Computed values

PET-OMat-S (machine-learned potential) predicts that La2Cr2O3S2 (I4/mmm) (remark: not the ground state) has a lowest zone-centre optic mode frequency (negative when imaginary) of -33.88 1/cm. DFT (r2SCAN) gives Ca₂Zn₃GaAl₄ (P4̄m2) (remark: metallic, and in good metals electrons carry most of the heat) a B/G of 1.69, a P-wave velocity V_P of 5.49 km/s, a transverse speed of sound of 3.16 km/s, a Debye sound velocity v_D of 3.51 km/s, a Debye temperature θ_D of 389 K and a glass limit of κ_lat of 0.91 W/(m K).